| Crystal | Space group | Case | Method | K0 [GPa] | measured |
|---|---|---|---|---|---|
| SbS8Cl3 | No. 2 | - | r2SCAN+rVV10 | 11 | - |
| Cu5NiMg2 | No. 123 | - | r²SCAN | 118 | - |
| ZnIn2Se4 | I-4 | - | r2SCAN+rVV10 | 38 | - |
| Sn3Ir2NiLa3 | No. 189 | - | r²SCAN | 102 | - |
| Pd6In2As | P-62m | - | r²SCAN | 142 | - |
| Cs2GeCl5F | I4mm | - | r2SCAN+rVV10 | 15 | - |
| Pt6ZrY | No. 123 | - | r²SCAN | 210 | - |
| CoTa2 | No. 140 | - | r²SCAN | 237 | - |
| cuspidine-type Al2Nd4O9 | - | - | r²SCAN | 128 | - |
| AlSe2 | No. 1 | on the lattice of GaSe2 | r²SCAN | 22 | - |
| CuEr2Ge4O12 | No. 2 | - | r²SCAN | 103 | - |
| wurtzite CdSe | P63mc | - | r²SCAN | 52 | bulk modulus = 54 GPa (polycrystal, 298 K) |
| TiZrCu2 | P4mm | - | MACE-MPA-0 (machine-learned potential) | 119 | - |
| Mo6AgSe8 Chevrel phase | - | - | r²SCAN | 53 | - |
| strontium cobaltate | No. 36 | - | r2SCAN+U | 128 | - |
| SmOs2B2 | Fddd | - | r²SCAN | 209 | - |
| WTi2C2 | No. 127 | - | PBEsol | 291 | - |
| HoCuGe | P63/mmc | - | r²SCAN | 100 | - |
| CuSbTe2 | Pnma | - | r2SCAN+rVV10 | 41 | - |
| tetragonal SnCu3S4 | - | - | r²SCAN | 81 | - |
| HgZn2SeTe2 | Imm2 | - | PET-OMAD-S+D3(BJ) (machine-learned potential) | 55 | - |
| ZrHf2S4Se2 | No. 156 | - | rVV10 | 38 | - |
| Nb2AlC MAX phase | P63/mmc | - | r²SCAN | 185 | bulk modulus = 209 GPa (MAX phase) |
| Sc3HgO | Pm-3m | - | r2SCAN+rVV10 | 119 | - |